{"formula": "Ba2ZnIn3Ga4", "sg": "P-4m2, no. 115", "xc": "r2SCAN", "electrons per atom (filled shells, Ba 5p)": 5.9, "band centre from the Fermi level (filled shells, Ba 5p) [eV]": -13.79, "electrons per atom (filled shells, Zn 3d)": 10, "band centre from the Fermi level (filled shells, Zn 3d) [eV]": -7.27, "electrons per atom (filled shells, In 5s)": 1.1, "band centre from the Fermi level (filled shells, In 5s) [eV]": -5.93}